PtGeSe (space group Pca21) by DFT-r2SCAN → vib. entropy (50 K) 7.2 J/(mol K), vib. entropy (100 K) 28.5 J/(mol K), vib. entropy (200 K) 67.5 J/(mol K), vib. entropy (298 K) 94.5 J/(mol K), vib. entropy (600 K) 144.9 J/(mol K), vib. entropy (1000 K) 182.7 J/(mol K)
orthorhombic Al3AuBa (space group Cmcm) by DFT-r2SCAN → E_above_hull 0.0 meV/atom, cohesion energy 3.75 eV per atom, electronic DOS g(E_F) 0.36 per eV per atom, bare linear specific-heat coefficient γ_b 4.20 mJ/(mol K²), theoretical density 6.03 g cm⁻³, formation energy with SOC -0.519 eV per atom
hexagonal Zn2Ni3Ba (space group P6/mmm) by PBEsol+DMFT → electronic specific-heat coefficient γ 6.594 mJ/(mol K²)
orthorhombic Ga3Ru2Ni (space group Cmmm) by DFT-r2SCAN → E_above_hull 0.0 meV/atom, cohesion energy 4.70 eV per atom, electronic DOS g(E_F) 0.22 per eV per atom, bare linear specific-heat coefficient γ_b 3.12 mJ/(mol K²), theoretical density 9.98 g cm⁻³
cubic HfY7 (space group Fm-3m) by DFT-r2SCAN → E_above_hull 154 meV/atom, cohesion energy 4.25 eV per atom, electronic DOS g(E_F) 1.22 per eV per atom, bare linear specific-heat coefficient γ_b 23.12 mJ/(mol K²), theoretical density 5.22 g cm⁻³, formation energy with SOC 0.154 eV per atom
B20 MnSi (space group P213), +1.5% equibiaxial strain in (001) by PBEsol+DMFT → electronic specific-heat coefficient γ 14.134 mJ/(mol K²) [lab value: unstrained MnSi (B20, P213): Sommerfeld coefficient 36 mJ/(mol K²) (helical magnetic state)]
tetragonal Ga3Zn4Ca (space group P4/mmm) by DFT-r2SCAN → E_above_hull 44 meV/atom, cohesion energy 2.31 eV per atom, electronic DOS g(E_F) 0.28 per eV per atom, bare linear specific-heat coefficient γ_b 5.36 mJ/(mol K²), theoretical density 5.83 g cm⁻³
monoclinic NiBiAc2O6 (space group C2/m) by r2SCAN+U → E_above_hull 93 meV/atom, electronic DOS g(E_F) 0.13 per eV per atom, bare linear specific-heat coefficient γ_b 3.1 mJ/(mol K²), theoretical density 9.35 g cm⁻³, formation energy with SOC -2.399 eV per atom
orthorhombic GdPS (space group Pnma) by DFT-r2SCAN → isochoric heat capacity C_V at T = 50 K 16.2 J/(mol K), isochoric heat capacity C_V at T = 100 K 39.3 J/(mol K), isochoric heat capacity C_V at T = 200 K 60.9 J/(mol K), isochoric heat capacity C_V at T = 298 K 67.8 J/(mol K), isochoric heat capacity C_V at T = 600 K 72.9 J/(mol K), isochoric heat capacity C_V at T = 1000 K 74.1 J/(mol K)
trigonal AuPtPdBa6 (space group P-31c) by DFT-r2SCAN → E_above_hull 5 meV/atom, cohesion energy 3.40 eV per atom, electronic DOS g(E_F) 0.56 per eV per atom, bare linear specific-heat coefficient γ_b 11.79 mJ/(mol K²), theoretical density 5.35 g cm⁻³, formation energy with SOC -0.558 eV per atom
cubic ZnIrZrSc (space group F-43m) by DFT-r2SCAN → E_above_hull 36 meV/atom, cohesion energy 5.28 eV per atom, electronic DOS g(E_F) 0.40 per eV per atom, bare linear specific-heat coefficient γ_b 3.72 mJ/(mol K²), theoretical density 9.20 g cm⁻³, formation energy with SOC -0.705 eV per atom
tetragonal MoV2Ge2 (space group P4/mbm) by PBEsol+DMFT → electronic specific-heat coefficient γ 13.365 mJ/(mol K²)
orthorhombic GaRh3Y3 (space group Cmcm) by DFT-r2SCAN → E_above_hull 22 meV/atom, cohesion energy 5.39 eV per atom, electronic DOS g(E_F) 0.55 per eV per atom, bare linear specific-heat coefficient γ_b 9.03 mJ/(mol K²), theoretical density 7.51 g cm⁻³
tetragonal SnHg2SiAs4 (space group I-4) by r2SCAN+rVV10 → E_above_hull 31 meV/atom, cohesion energy 2.79 eV per atom, electronic DOS g(E_F) 0.002 per eV per atom, bare linear specific-heat coefficient γ_b 0.040 mJ/(mol K²), theoretical density 6.80 g cm⁻³, formation energy with SOC -0.049 eV per atom
cubic Al6Ca4O12Te (space group I-43m) by r2SCAN, harmonic, at constant volume → harmonic vibrational heat capacity at 298 K calculated with r2SCAN 407 J/(mol K)
tetragonal ZnBaSbF (space group P4/nmm) by DFT-r2SCAN → E_above_hull 0.0 meV/atom, cohesion energy 3.74 eV per atom, electronic DOS g(E_F) 0.07 per eV per atom, bare linear specific-heat coefficient γ_b 0.64 mJ/(mol K²), theoretical density 5.89 g cm⁻³, formation energy with SOC -2.011 eV per atom
monoclinic CsCrP2O8 (space group C2/m) by r2SCAN+U → E_above_hull 99 meV/atom, electronic DOS g(E_F) 0.20 per eV per atom, bare linear specific-heat coefficient γ_b 5.5 mJ/(mol K²), theoretical density 3.44 g cm⁻³
Mn3Co4Al (space group I4/mmm) by r2SCAN, harmonic, at constant volume → harmonic vibrational heat capacity at 298 K calculated with r2SCAN 176.8 J/(mol K)
NiSr2O3Cl, (100) surface slab, with a thickness of about 8 Å by PBEsol+DMFT → electronic specific-heat coefficient γ 47.642 mJ/(mol K²)
tetragonal CrTa2 (space group I4/mmm) by PBEsol+DMFT → electronic specific-heat coefficient γ 9.681 mJ/(mol K²)
orthorhombic CoAc4Cl5 (space group Immm) by r2SCAN+rVV10 → E_above_hull 84 meV/atom, cohesion energy 4.58 eV per atom, electronic DOS g(E_F) 0.25 per eV per atom, bare linear specific-heat coefficient γ_b 5.9 mJ/(mol K²), theoretical density 6.07 g cm⁻³, formation energy with SOC -1.885 eV per atom
V8Ga (space group Fmmm) by DFT-r2SCAN → E_above_hull 41 meV/atom, cohesion energy 4.56 eV per atom, electronic DOS g(E_F) 1.01 per eV per atom, bare linear specific-heat coefficient γ_b 21.42 mJ/(mol K²), theoretical density 6.47 g cm⁻³
tetragonal Cu5Pd4Ni (space group P4/mmm) by DFT-r2SCAN → E_above_hull 35 meV/atom, cohesion energy 4.13 eV per atom, electronic DOS g(E_F) 0.55 per eV per atom, bare linear specific-heat coefficient γ_b 13.0 mJ/(mol K²), theoretical density 10.41 g cm⁻³
monoclinic CoPr4Br5 (space group C2/m) by r2SCAN+rVV10 → E_above_hull 4 meV/atom, electronic DOS g(E_F) 0.31 per eV per atom, bare linear specific-heat coefficient γ_b 7.2 mJ/(mol K²), theoretical density 5.37 g cm⁻³, net magnetisation without the 4f contribution 0.00 μB per formula unit